Calculated properties

compound	symmetry	functional	electron band mass [m_e]
tetragonal Ga2AlP3	I-4m2	RPBE	0.14